{"compound": "Zr₂RhPt", "space_group": "Amm2, #38", "method": "DFT (r2SCAN)", "states at the Fermi level per eV per atom of its element (Zr 4d)": 0.97, "states at the Fermi level per eV per atom of its element (Rh 4d)": 0.25, "states at the Fermi level per eV per atom of its element (Pt 5d)": 0.15}
{"compound": "YbCo2Al8", "space_group": "Pbam", "method": "DFT (r2SCAN)", "states at the Fermi level per eV per atom of its element (Yb 5d)": 0.20, "states at the Fermi level per eV per atom of its element (Yb 4f)": 0.59, "states at the Fermi level per eV per atom of its element (Co 3d)": 0.34, "states at the Fermi level per eV per atom of its element (Al 3p)": 0.13}
{"compound": "Sc₃HfCu₂", "space_group": "P4/mmm, #123", "method": "DFT (r2SCAN)", "states at the Fermi level per eV per atom of its element (Sc 3d)": 0.75, "states at the Fermi level per eV per atom of its element (Hf 5d)": 1.06, "states at the Fermi level per eV per atom of its element (Cu 3d)": 0.085}
{"compound": "Nd2MoC2", "space_group": "P42/mnm", "method": "DFT (r2SCAN)", "states at the Fermi level per eV per atom of its element (Nd 5d)": 0.42, "states at the Fermi level per eV per atom of its element (Mo 4d)": 0.78, "states at the Fermi level per eV per atom of its element (C 2p)": 0.13}